Within DFT-r2SCAN, YCr2Si2 [I4/mmm] is found to have a cell volume (10 atoms) of 169.7 Å³ and a volume per atom of 16.97 Å³.
Within MS-B86bl, MgHgZnCdS4 [Cm] is found to have a unit cell volume of 380.9 Å³ and a number of atoms in the cell of 16.
CaMo2O5 [Pmmn] was studied in SevenNet-l3i5 (machine-learned potential) (remark: doubtful: it relaxed to a cell whose proportions differ from the given one's by over 8%), where its unit cell volume (16 atoms) equals 242.1 Å³.
In2PSb [P21/m] was studied in PET-OMAD-S (machine-learned potential), where its cell volume V equals 189.5 Å³ and its number of formula units Z equals 2.
Within DFT-r2SCAN, CsKTl2O2 [P-1] is found to have a unit cell volume of 319.0 Å³ and a number of atoms in the cell of 12.
AgScSe2 [I-42d] was studied in DFT-HSE06, where its unit cell volume equals 447.4 Å³ and its number of formula units Z equals 4.
KHg2-type SrAl2 was studied in DFT-PBE, where its unit cell volume equals 302.0 Å³ and its number of atoms in the cell equals 12.
Within DFT-PBEsol, Sr6N2PSb [P4/mmm] is found to have a volume of the unit cell of 262.0 Å³ and a number of formula units Z of 1.
Within MACE-MPA-0 (machine-learned potential), WCoP [P-62m] is found to have a unit cell volume (Z = 3) of 107.8 Å³.
Ta3Au2C2 [R-3m] was studied in DFT-r2SCAN, where its volume of the conventional unit cell (hexagonal axes) equals 296.9 Å³ and its number of formula units Z equals 3.
Al4CO4 [Cmc21] was studied in DFT-r2SCAN, where its volume of the conventional unit cell equals 445.7 Å³, its number of formula units Z equals 4 and its volume per atom equals 12.38 Å³.
Rb2SiO3 [P63/m] was studied in DFT-r2SCAN, where its cell volume (Z = 6) equals 879.1 Å³ and its volume per atom equals 24.42 Å³.